First-principles data

1. 2H-MoSe₂: r2SCAN+rVV10 conventional cell volume (Z = 2) 123.9 Å³, volume per atom 20.65 Å³
2. WTe₂ in R3m, rhombohedral: r2SCAN+rVV10 cell volume (hexagonal axes) 233.5 Å³, number of atoms in the cell 9